Simulation summary

CuGe$_2$Pt$_3$Sc$_3$ (P$\bar{6}$2m, hexagonal) by DFT (r2SCAN) → average interband ε₂ between 800 and 2500 nm 29